Calculated properties

At the r2SCAN + SOC level, n-type carriers in cubic rubidium hexabromotellurate(IV) shows a Seebeck coefficient at 600 K (doping 1e+18 per cm³) of -594 μV/K, a Seebeck coefficient at 600 K (doping 1e+19 per cm³) of -397 μV/K, a Seebeck coefficient at 600 K (doping 1e+20 per cm³) of -208 μV/K and a Seebeck coefficient at 600 K (doping 1e+21 per cm³) of -60 μV/K.